Simulation summary

| Compound | Symmetry | Case | Method | Remark | E_form [eV/atom] |
|---|---|---|---|---|---|
| BaNb2O6 | P-3c1, no. 165 | - | r2SCAN | - | -3.1 |
| Mo2Ga3B2 | Cmmm, no. 65 | - | r2SCAN+rVV10 | - | -0.1 |
| BiTaO4 | P2/c, no. 13 | - | r2SCAN | - | -2.4 |
| CaGdI5 | P1, no. 1 | - | r2SCAN | - | -1.6 |
| La4YTh | P63/mmc, no. 194 | - | r2SCAN | - | 0.0 |
| Zr2Ti2Te5Se3 | - | 2D form | r2SCAN | doubtful: it includes the strain energy of another functional's geometry | -1.1 |
| GeSi4C5 | P3m1 | - | PET-OMAD-S (machine-learned potential) | - | -0.1 |
| NH4Cl3 | P-42m, no. 111 | - | optB86b-vdW | - | -0.5 |